Simulation summary

Compound & Symmetry & Functional & Minimum optical phonon frequency at q = 0 [cm-1] \\
\hline
Sr$_2$Mn(OH)$_6$ & P2$_1$/c, monoclinic & r2SCAN+U & 83 \\